## Ba-Pt-Pd compound Ba$_{2}$PtPd (P2$_{1}$/m)
r2SCAN results
unit cell volume (Z = 2): 239.9 Å³